Computed values

PbSi$_{3}$C$_{4}$ (space group P3m1)
functional: optB88-vdW
volume of the conventional unit cell: 101.0 Å³
number of formula units Z: 1

HfZr$_{3}$P$_{4}$ (space group Pm$\bar{3}$m)
functional: GGA-PBEsol
unit-cell volume: 142.3 Å³
number of formula units Z: 1

CaScMg$_{7}$Sn (space group P4/mmm)
functional: r²SCAN
unit cell volume (20 atoms): 486.4 Å³

MgZrTa$_{2}$O$_{8}$ (space group Cm)
functional: PET-OMAD-S+D3(BJ) (machine-learned potential)
cell volume: 293.8 Å³
number of formula units Z: 2

Cs2Hg2ZnSiSe6 (space group C2/c)
functional: r²SCAN
volume of the conventional unit cell (Z = 8): 3026 Å³
volume per atom: 31.52 Å³

hexagonal Gd2O3 (space group P-3m1)
functional: GGA-PBEsol
volume of the unit cell: 69.39 Å³
number of atoms in the cell: 5
volume per atom: 13.88 Å³

CoNi$_{3}$Ge$_{2}$Si$_{2}$ (space group Pm)
functional: r²SCAN
volume of the unit cell (8 atoms): 99.67 Å³
volume per atom: 12.46 Å³

La$_{2}$CuAu$_{3}$Sb$_{4}$ (space group P$\bar{4}$m2)
functional: GGA-PBEsol
unit cell volume (Z = 1): 239.6 Å³
volume per atom: 23.96 Å³

LiZn$_{2}$BS$_{4}$ (space group I$\bar{4}$)
functional: HSE
cell volume (16 atoms): 275.2 Å³

Ta2MoWSi2C6 (space group Cm)
functional: HISS
cell volume: 291.0 Å³
number of formula units Z: 2

YbPt$_{2}$B (space group P6$_{2}$22)
functional: GGA-PBEsol
unit-cell volume (12 atoms): 188.9 Å³

LaAlSe3 (space group I-4m2)
functional: GGA-PBE
volume of the conventional unit cell (10 atoms): 301.9 Å³

Mn2FeSn (space group F-43m)
functional: HSE
unit-cell volume (16 atoms): 272.9 Å³
volume per atom: 17.06 Å³

Ra$_{2}$LaOsO$_{6}$ (space group P6$_{3}$mc)
functional: r²SCAN
cell volume (Z = 2): 356.8 Å³

MgAu$_{2}$F$_{8}$ (space group I422)
functional: GGA-PBEsol
volume of the unit cell: 292.9 Å³
number of atoms in the cell: 22
volume per atom: 13.31 Å³

marcasite-type OsP2 (space group Pnnm)
functional: GGA-PBEsol
volume of the unit cell: 87.58 Å³
number of formula units Z: 2

NaBi2NbO6 (space group P21/c)
functional: r²SCAN
cell volume V: 275.4 Å³
number of atoms in the cell: 20

TaNi$_{2}$Ag (space group P4/mmm)
functional: r2SCAN+rVV10
volume of the unit cell: 55.84 Å³
number of formula units Z: 1

La$_{2}$CuAuZn$_{4}$Ge$_{2}$ (space group Amm2)
functional: r²SCAN
unit cell volume (Z = 2): 389.0 Å³

K$_{2}$AcLaS$_{4}$ (space group P2/m)
functional: MACE-MPA-0 (machine-learned potential)
cell volume V: 244.9 Å³
number of atoms in the cell: 8

Y$_{2}$Co$_{2}$B$_{2}$CN (space group P4mm)
functional: r²SCAN
unit cell volume: 92.72 Å³
number of formula units Z: 1

Y$_{3}$Ga (space group Cmmm)
functional: GGA-PBEsol
conventional cell volume: 213.8 Å³
number of formula units Z: 2
volume per atom: 26.73 Å³

KSbS$_{2}$ (space group C2/c)
functional: r²SCAN
unit cell volume: 477.6 Å³
number of formula units Z: 4
volume per atom: 29.85 Å³

YGeNO$_{2}$ (space group I2$_{1}$2$_{1}$2$_{1}$)
functional: MACE-MPA-0 (machine-learned potential)
unit cell volume: 227.2 Å³
number of formula units Z: 4